Computed values

compound & symmetry & system & theory & remark & result \\
\hline
(100)-oriented full-Heusler HfNi$_{2}$Sn surface & - & outermost layer half a plane of Ni, subsurface HfSn & DFT (r2SCAN) & - & outward displacement of the outermost Ni atoms relative to the slab centre -0.32 Å \\
tetragonal Nb$_{5}$PdRh$_{4}$ & P4/mmm, tetragonal & - & DFT (r2SCAN) & - & intraband plasma frequency 6.33 eV; root-mean-square Fermi velocity 5.53 ×10⁵ m/s; λ × ρ$_{0}$ 7.15 ×10⁻¹⁶ Ω m²; lowest free-carrier plasma energy 5.34 eV; largest principal plasma frequency 6.78 eV; product of resistivity and electron mean free path along the most favourable axis 6.28 ×10⁻¹⁶ Ω m² \\
rhombohedral Li$_{2}$Mo$_{3}$N$_{10}$Si$_{2}$Ta$_{2}$ & R3m, rhombohedral & - & DFT-PBEsol & - & net magnetization 0.0 μB/atom \\
tetragonal La$_{4}$O$_{7}$S$_{3}$Si$_{2}$ & I4$_{1}$/amd, tetragonal & substitutional Al on the Si site, optimal growth conditions for forming the defect & r2SCAN with HSE06 band edges & further charges may be stable & charge-state -1 formation energy (E$_{F}$ at the VB maximum) 1.29 eV \\
YMg4Cu2 & Cmmm & - & DFT (r2SCAN) & - & electric field gradient V$_{zz}$ at Y 3.88 ×10²¹ V/m²; EFG asymmetry parameter η at the Y site 0.08; electric field gradient V$_{zz}$ at Cu -1.97 ×10²¹ V/m²; EFG asymmetry parameter η at the Cu site 0.02; unsigned quadrupole coupling constant (QCC) of Cu 10.5 MHz; highest nuclear quadrupole resonance frequency of copper 5.23 MHz \\
tetragonal CuInPd$_{2}$ & P4/mmm, tetragonal & - & MACE-MPA-0 (machine-learned potential) & - & volume per atom 16 Å^3/atom \\
orthorhombic BrClIr$_{2}$S$_{2}$ & Pmm2, orthorhombic & - & r2SCAN+rVV10 & - & effective hole mass parallel to b 0.067 mₑ; m$_{h}$* (∥ a) 1.3 mₑ; m$_{h}$* (∥ c) 1.4 mₑ \\
monoclinic BaGa$_{7}$ & C2/m, monoclinic & - & DFT (r2SCAN) & - & g(E$_{F}$) 0.25 per eV per atom \\
tetragonal Bi$_{4}$SnY$_{5}$ & I4/m, tetragonal & - & r2SCAN+rVV10 & - & (ρλ)_max (worst transport axis) 38.7 ×10⁻¹⁶ Ω m² \\
LiMg2Tl & Fm-3m & - & DFT (r2SCAN) & metallic, and in good metals electrons carry most of the heat & B/G ratio 1.90; P-wave velocity V$_{P}$ 3.58 km/s; v$_{t}$ 1.99 km/s; Debye velocity 2.22 km/s; T$_{D}$ 241 K; minimum lattice thermal conductivity 0.56 W/m·K \\
rhombohedral Al$_{2}$CuPt$_{4}$Zn & R$\bar{3}$m, rhombohedral & - & DFT (r2SCAN) & - & volume-normalized absorption cross section of a small nanosphere in water (400–700 nm) 26 μm²/μm³; volume-normalized absorption cross section of a small nanosphere in water (700–1350 nm) 4.7 μm²/μm³ \\
tetragonal AuBaGe$_{3}$ & I4mm, tetragonal & - & DFT (r2SCAN) & - & ħω_p 4.9 eV; rms Fermi velocity 0.94 ×10⁶ m/s; electronic density of states N(E$_{F}$) for both spin directions 0.24 per eV per atom; dimensionless electron–phonon coupling (EPC) strength λ 0.40; transport electron-phonon coupling constant 0.43; λ$_{tr}$-weighted median phonon energy 14 meV \\
orthorhombic In$_{6}$Zr$_{5}$ & Immm, orthorhombic & - & DFT (r2SCAN) & - & average QTAIM charge of Zr 0.89 e; average QTAIM charge of In -0.74 e \\
cubic ZnGa$_{2}$O$_{4}$(110) covered by cubic ScPt(110) & - & - & r2SCAN+rVV10 & - & minimum atom–atom distance between film and substrate 1.93 Å; interface dipole -1.36 eV \\
orthorhombic HgP$_{2}$ & Pna2$_{1}$, orthorhombic & - & DFT (r2SCAN) & - & clamped-ion dielectric permittivity ε(∞) 11.7; ionic contribution to the dielectric constant 3.85; refractive index n 3.41; birefringence 0.039; optical reflectivity at photon energies below E$_{g}$ 0.299; electronic dipole polarizability 12.9 Å³ per formula unit \\
tetragonal AuGe$_{2}$MgSr & I$\bar{4}$m2, tetragonal & - & DFT (r2SCAN) & - & Sr 4d partial density of states at the Fermi level per eV per Sr atom 0.18; Au 5d partial density of states at the Fermi level per eV per Au atom 0.086; Ge 4s partial density of states at the Fermi level per eV per Ge atom 0.026; Ge 4p partial density of states at the Fermi level per eV per Ge atom 0.33 \\
Sr(Ru$_{x}$As$_{1-x}$)$_{2}$O$_{6}$ (x = 0.75) & P$\bar{3}$1m, trigonal & statistically disordered mixed crystal & DFT (r2SCAN) & - & ΔE$_{mix}$ 7.4 meV per atom; regular-solution coefficient of the mixing energy 0.178 eV per shared site; calculated density 5.10 g/cm3 \\
Sr2CoZnO2Se2 & P3m1 & -1.5% uniaxial strain along [11-20] & DFT-PBEsol & not the ground state & E$_{strained}$ − E$_{unstrained}$ 1.039 meV per atom; uniaxial stress (tension positive) -1.190 GPa \\
cubic H$_{6}$IrKNaRb & F$\bar{4}$3m, cubic & - & MS1 & - & electron effective mass m* 0.49 mₑ \\
AgPSe & Cmc21 & - & DFT (r2SCAN) & - & volume per atom 23 Å^3/atom \\
monoclinic C$_{8}$H$_{18}$S$_{2}$Te & C2/c, monoclinic & - & r2SCAN+rVV10 & - & electron occupation of the 2p subshell per carbon atom 3.3; normalized first moment of the occupied C 2p projected density of states about the VBM -4.85 eV; electron occupation of the 1s subshell per hydrogen atom 0.6; normalized first moment of the occupied H 1s projected density of states about the VBM -4.54 eV; electron occupation of the 5s subshell per tellurium atom 1.9; normalized first moment of the occupied Te 5s projected density of states about the VBM -10.11 eV \\
tetragonal CaCdF$_{4}$ & P4/mmm, tetragonal & (1,1) superlattice & DFT (r2SCAN) & - & volume per atom 13 Å^3/atom \\
monoclinic BN$_{2}$Na$_{3}$ & P2$_{1}$/c, monoclinic & - & DFT (r2SCAN) & - & electron occupation of the 2p subshell per boron atom 1.6; normalized first moment of the occupied B 2p projected density of states about the VBM -2.86 eV; electron occupation of the 2p subshell per nitrogen atom 4.4; normalized first moment of the occupied N 2p projected density of states about the VBM -1.96 eV \\
monoclinic AgC$_{2}$O$_{6}$Y & C2/c, monoclinic & - & hybrid DFT (HSE06) & - & clamped-ion dielectric permittivity ε(∞) 2.96; refractive index n 1.72; birefringence 0.131; optical reflectivity at photon energies below E$_{g}$ 0.070; electronic dipole polarizability 11.6 Å³ per formula unit \\